Cr3Ni4V9 (P42/mmc); PBEsol+DMFT at 600 K with a fixed double counting; magnetic ions' share of the states at the poorer edge of the gap by DMFT, taken as 0 if there is no gap or a wide band sets it: 0.00 %; electronic heat capacity coefficient by DMFT: 117 mJ/(mol K²)